First-principles data

When the tetragonal GeO2(100)/Sb2Te2Se(0001) interface is calculated with r2SCAN+rVV10, the work of separation is 0.252 J/m², the shortest distance across is 3.15 Å and the interface dipole is 0.719 eV.
When the TaN(11-20) [P-6m2]/Bi2TeO5(100) interface is calculated with r2SCAN+rVV10 (remark: this method failed a lab check: work of separation), the work of separation is 3.00 J/m².